First-principles data

| Crystal | Symmetry | Functional | Remark | Result |
|---|---|---|---|---|
| AgFeClBr3 | P1 | DFT-r2SCAN | - | total magnetic moment 0.00 μB per formula unit |
| NaLa3Se5 | P6_3/mcm, #193 | DFT-r2SCAN | - | magnetic moment 0.00 μB per formula unit |
| ScSi3 | Cmcm, #63 | DFT-PBEsol | - | magnetic moment 0.00 μB/formula unit |
| indium(III) arsenide | R3m, #160 | HSE06+D3 | - | total magnetic moment 0.00 μB per formula unit |
| Co2NiGaSn2 | Cmmm, #65 | DFT-r2SCAN | - | M_tot per f.u. 0.00 Bohr magnetons |
| chromium difluoride | P2_1/c, #14 | AM05 | - | net magnetic moment 4.00 μB/formula unit |
| YMn2Ge2 | I4/mmm, #139 | DFT-r2SCAN | - | net magnetic moment 0.00 μB per formula unit |
| LaBiRu2O6 | R3, #146 | revTPSS | another spin order may be lower | total spin moment 2.04 μB per formula unit |